r2SCAN+U gives MgNiO2 (R-3m) (temperature: 300) a 4-phonon to total scattering rate ratio τ_4ph⁻¹/τ_tot⁻¹ for heat-carrying modes (phonon BTE, r2SCAN+U, 300 K) of 6.0 % and a phonon mean free path at 50% cumulative lattice thermal conductivity at 300 K (BTE, r2SCAN+U) of 44.3 nm.